{"compound": "lanthanum triiodide", "space_group": "Cmcm", "method": "r2SCAN+rVV10", "magnetic moment per formula unit [μB]": 0.00}
{"compound": "Fe2Ni2Pd3", "space_group": "Cm", "method": "DFT-PBEsol", "remark": "another spin order may be lower", "magnetic moment per formula unit [μB]": 7.86}
{"compound": "CoIr6Ru5", "space_group": "Immm", "method": "DFT-r2SCAN", "remark": "other calculations of this phase find no net moment", "magnetic moment per formula unit [μB]": 2.28}
{"compound": "Hg3TcO6", "space_group": "P-1", "method": "r2SCAN+rVV10", "magnetic moment per formula unit [μB]": 0.00}
{"compound": "PrRuGe", "space_group": "P4/nmm", "method": "HSE03", "remark": "other calculations of this phase find no net moment", "magnetic moment per formula unit [μB]": 2.36}
{"compound": "Ba3FeInO6", "space_group": "R-3c", "method": "DFT-r2SCAN", "magnetic moment per formula unit [μB]": 0.00}
{"compound": "NdS2Tl", "space_group": "R-3m", "method": "DFT-HSE06", "remark": "other calculations of this phase find no net moment", "magnetic moment per formula unit [μB]": 3.00}
{"compound": "Nb4Ti", "space_group": "I4/m", "method": "DFT-PBEsol", "magnetic moment per formula unit [μB]": 0.00}
{"compound": "AuNiPd", "space_group": "P4/nmm", "method": "DFT-r2SCAN", "magnetic moment per formula unit [μB]": 1.00}
{"compound": "MnO6Sr2V", "space_group": "P4/mmm", "method": "revPBE", "remark": "another spin order may be lower", "magnetic moment per formula unit [μB]": 2.82}
{"compound": "Lu2MgHfN4", "space_group": "I4/mmm", "method": "DFT-r2SCAN", "magnetic moment per formula unit [μB]": 0.00}
{"compound": "B2Ba3C4N4", "space_group": "C2/m", "method": "r2SCAN+rVV10", "magnetic moment per formula unit [μB]": 0.00}
{"compound": "AcBrS", "space_group": "Pbca", "method": "r2SCAN+rVV10", "magnetic moment per formula unit [μB]": 0.00}
{"compound": "YAu2", "space_group": "P6/mmm", "method": "DFT-PBE", "magnetic moment per formula unit [μB]": 0.00}
{"compound": "BCoNY", "space_group": "P4/nmm", "method": "DFT-PBE", "magnetic moment per formula unit [μB]": 0.00}
{"compound": "Hg4Na3Tl2", "space_group": "Cccm", "method": "DFT-r2SCAN", "magnetic moment per formula unit [μB]": 0.00}
{"compound": "As9Cl26Sb", "space_group": "P1", "method": "rev-vdW-DF2", "magnetic moment per formula unit [μB]": 0.00}
{"compound": "rubidium niobate", "space_group": "Cmcm", "method": "DFT-r2SCAN", "magnetic moment per formula unit [μB]": 0.00}
{"compound": "Cs3NiO6", "space_group": "C2/c", "method": "r2SCAN+U", "magnetic moment per formula unit [μB]": 0.00}
{"compound": "HgO14P4V2", "space_group": "P-1", "method": "r2SCAN+U", "magnetic moment per formula unit [μB]": 4.00}
{"compound": "K2AuAs", "space_group": "Cmcm", "method": "vdW-DF3-opt2", "magnetic moment per formula unit [μB]": 0.00}
{"compound": "H6KMnNa", "space_group": "P4/nmm", "method": "DFT (LDA)", "remark": "another spin order may be lower", "magnetic moment per formula unit [μB]": 3.00}
{"compound": "lutetium oxide iodide", "space_group": "R-3m", "method": "r2SCAN+rVV10", "magnetic moment per formula unit [μB]": 0.00}
{"compound": "Co25Al4", "space_group": "I-43m", "method": "DFT-r2SCAN", "magnetic moment per formula unit [μB]": 43.01}
{"compound": "Cd3V", "space_group": "I4/mmm", "method": "DFT-r2SCAN", "remark": "another spin order may be lower", "magnetic moment per formula unit [μB]": 3.29}
{"compound": "CoPd11Ti4", "space_group": "Amm2", "method": "DFT-PBEsol", "magnetic moment per formula unit [μB]": 0.3}
{"compound": "potassium tin trichloride", "space_group": "Pnma", "method": "r2SCAN+rVV10", "magnetic moment per formula unit [μB]": 0.00}
{"compound": "CeNaP2Se6", "space_group": "P21/c", "method": "optB88-vdW", "magnetic moment per formula unit [μB]": 1.0}
{"compound": "W2O3", "space_group": "R-3c", "method": "r2SCAN+U", "magnetic moment per formula unit [μB]": 0.00}
{"compound": "CrNiO3", "space_group": "R-3", "method": "DFT-r2SCAN", "remark": "other calculations of this phase find no net moment", "magnetic moment per formula unit [μB]": 4.0}
{"compound": "AsBiO2Po", "space_group": "P21/c", "method": "r2SCAN+rVV10", "magnetic moment per formula unit [μB]": 0.00}
{"compound": "BeCa2PdPt2", "space_group": "P43212", "method": "DFT-r2SCAN", "magnetic moment per formula unit [μB]": 0.00}